Crystal	Symmetry	Case	Method	Remark	Result
AlBN₂	P4̄m2	at a pressure of 5 GPa	SevenNet-0+D3(BJ) (machine-learned potential)	-	atomic volume 7.9 Å³ per atom
glassy Ge₄₂As₂₄Se₃₄	-	-	r2SCAN+rVV10	a learned potential made the glass; its conductivities tend to be high	minimum thermal conductivity at 300 K (Cahill-Pohl model) 0.40 W/mK; Cahill–Pohl κ_min(T → ∞) 0.42 W/mK; longitudinal wave velocity 3.08 km/s; vT 1.71 km/s
Y3Ir2In3	P-62m	-	r²SCAN	-	wavelength of the reflectance dip 420 nm; minimum reflectance of the dip 44 %
NiO	Fm-3m	temperature: 300, grain: 20	Boltzmann equation in PET-OMat, on a structure that the potential relaxed and DFT didn't	-	orientationally averaged lattice thermal conductivity κ_lat with grain-boundary scattering (d = 20 nm, T = 300 K, ML potential, BTE) 8.61 W/mK
Ca₂HfPt₇As₃	I4̄m2	-	r²SCAN	metallic, and in good metals electrons carry most of the heat	bulk-to-shear modulus ratio 3.17; longitudinal speed of sound 4.01 km/s; vt 1.89 km/s; average sound speed v_avg 2.12 km/s; Debye temperature θD 239 K; glass limit of κ_lat 0.62 W/mK
ilmenite-type NiTiO₃	-	-	r2SCAN+U	-	energy offset ΔE to the next same-spin valence band 0.07 eV
Hf₄Nb₄MgIn	Cmmm	-	HSE	-	electronic DOS in a window of about ±0.2 eV centered on the Fermi energy 0.719 states/eV per atom
W(AsO₃)(AsO₄)	C2	-	r2SCAN+U	-	modulus of rigidity (G) 17 GPa; elastic modulus 41 GPa
Mg₂ZnBN₃	P6₃/mmc	-	r²SCAN	-	conduction-band effective mass 0.25 m_0
TiAl(110)/ZrAl₃(001) interface	-	-	r2SCAN+rVV10	-	work of separation 3.93 J m-2; shortest nearest-neighbor distance across the interface 2.73 Å; CPD -0.07 eV
fluorite CaF₂	-	La(Ca)–Y(Ca) pair	HSE	the host may rearrange around La_Ca–Y_Ca(0)	(0/1+) defect level above the top of the valence band 7.95 eV; (0/1+) defect level below the bottom of the conduction band 1.50 eV
Ba₃(BO₃)P	P6₃/mmc	point defect V(O)	r2SCAN with HSE06 band edges	further charges may be stable	ZPL position for electron capture by a center of charge +1 1.42 eV; relaxation energy for electron capture in charge state +1 0.78 eV; average vibrational quantum for electron capture by a centre of charge +1 71 meV; lower bound on the electron–phonon coupling strength (Huang–Rhys S) for electron capture at defect charge +1 10.9; classical CC-diagram barrier to nonradiative electron trapping by a defect of charge +1 0.13 eV; peak emission energy Eem for electron capture at charge +1 (if radiative) 0.65 eV